r²SCAN+U predicts that LiInNpBr6 in P-31c has an avg. Bader charge (Li) of 0.92 e, an avg. Bader charge (In) of 0.81 e, an avg. Bader charge (Np) of 2.17 e and an avg. Bader charge (Br) of -0.65 e.
r²SCAN + spin-orbit coupling predicts that Sc4Co2RuGa in R-3m has a Co orbital moment for magnetization along [0.50 1 0.20] of 0.052 μB, an orbital moment μL of Co for spins parallel to the a axis of 0.052 μB and an orbital moment μL of Ru for spins parallel to the a axis of 0.002 μB.